First-principles data

1. rhombohedral Y<sub>4</sub>MgRu<sub>2</sub>Ag in R-3m: r²SCAN ε<sub>2</sub> at 0.5 eV excluding the intraband (Drude) term 37, ε<sub>2</sub> at 0.75 eV excluding the intraband (Drude) term 33, ε<sub>2</sub> at 1 eV excluding the intraband (Drude) term 26, ε<sub>2</sub> at 1.25 eV excluding the intraband (Drude) term 22, ε<sub>2</sub> at 1.5 eV excluding the intraband (Drude) term 20, ε<sub>2</sub> at 2 eV excluding the intraband (Drude) term 14